Mg3RhBi (Pmma); r2SCAN; Fermi-level DOS projected onto Rh 4d orbitals (per eV per Rh atom): 0.27; Fermi-level DOS projected onto Bi 6s orbitals (per eV per Bi atom): 0.027; Fermi-level DOS projected onto Bi 6p orbitals (per eV per Bi atom): 0.41